First-principles data

According to PET-OMat-S (machine-learned potential), FeCoPtNi(100) surface [I$\bar{4}$m2, tetragonal] (d$_{slab}$ = 5.5 Å) has a γ$_{surf}$ of 2.26 J m⁻².
According to r2SCAN, Pr2Ni12P7 [P-6] (remark: metallic, and in good metals electrons carry most of the heat) has a B/G ratio of 2.25, a longitudinal sound velocity of 6.06 km/s, a shear wave velocity of 3.20 km/s, an average acoustic velocity of 3.58 km/s, a Debye characteristic temperature of 457 K and a lower limit of lattice thermal conductivity of 1.3 W/mK.
At the r2SCAN+D3(BJ) level, beta-BaHfP$_2$O$_8$ shows a lowest Γ-point phonon frequency excluding acoustic modes (imaginary reported as negative) of -74.37 cm^-1, a mean clamped-ion dielectric constant of 2.869, a polarization-averaged long-wavelength refractive index of 1.694 and a Δn (n$_e$ − n$_o$) of 0.003.
According to PBEsol+DMFT, Ti$_2$Ta$_2$C$_3$ [P$\bar{1}$, triclinic] has a long-time d-shell moment in the paramagnet (maximum over sites) of 0.068 Bohr magnetons, a largest instantaneous d-shell magnetic moment of 1.535 Bohr magnetons and a quasiparticle mass enhancement factor m*/m$_b$ of 1.065.
At the PET-OMAD-S (machine-learned potential) level, tetragonal NbWRu6Si4 [#139] (+1% strain applied along the [001] axis) shows a lowest Γ-point phonon frequency excluding acoustic modes (imaginary reported as negative) of -93.11 cm^-1.
At the PET-OMat-S (machine-learned potential) level, RbScTe2 [R-3m] shows a lowest Γ-point phonon frequency excluding acoustic modes (imaginary reported as negative) of 62.21 cm^-1.
At the r2SCAN+rVV10 level, WTeSe on PtSTe shows an interfacial binding energy (E$_b$) of 16.1 meV/Å², a d$_{interlayer}$ of 3.67 Å and an interfacial dipole shift of 0.0726 eV.
At the r2SCAN level, CuSbBO$_5$ [C2/c, monoclinic] (remark: has imaginary modes; without LO-TO splitting) shows a maximum zone-center phonon frequency (no LO-TO splitting) of 1032 cm^-1.
According to r2SCAN, MgPd$_4$Zn$_8$ [I4/mmm, tetragonal] has a volume of 15.4 Å³ per atom.
At the r2SCAN+rVV10 level, Ama2 Sr2SnS4(010) on Cmcm BaZnOS(010) shows a separation work of 0.74 J m⁻², a shortest distance across the interface of 2.88 Å and an interface dipole (ID) of -0.51 eV.
At the HSE06 level, SnGeS$_4$ [I$\bar{4}$, tetragonal] (1/1 SL) shows a formation energy from the elements of -0.37 eV/atom.
At the HSE06 level, Na2LiCeI6 [R3] shows a magnitude of the largest Ce magnetic moment within atomic spheres of 1.01 Bohr magnetons.